Simulation summary

Compound & Space group & Method & Remark & Total magnetic moment [μB per formula unit] \\
\hline
TiZn3Ga3 & R-3m & DFT-r2SCAN & - & 0.00 \\
NiPdO3 & R-3 & r2SCAN+U & - & 0.00 \\
AgCrTe$_2$ & No. 166 & DFT-PBEsol & other calculations of this phase find no net moment & 3.01 \\
CaHfSiO5 & P-1 & DFT-PBE & - & 0.00 \\
NaMo$_2$(PO$_4$)$_3$ & No. 5 & r2SCAN+U & - & 0.00 \\
BaNd$_2$S$_4$ & No. 122 & r2SCAN+rVV10 & 4f moments left out & 0.00 \\
CsCa8Ga9Ta2Si6TeO42 & C2 & r2SCANh & - & 0.00 \\
Sc$_8$O$_7$ & No. 212 & DFT-r2SCAN & - & 0.00 \\